DFT results

[r2SCAN] Sc2Co2MnRuGe4 (space group #21) (remark: not the ground state): net magnetization = 0.39 μ_B/atom
[r2SCAN] NaCr5Se8 (space group #12): hole effective mass m_h* at 15° to the [10−1] axis = 0.44 m0, m_h* along b = 1.8 m0, hole effective mass m_h* at 26° to the [101] axis = 7.6 m0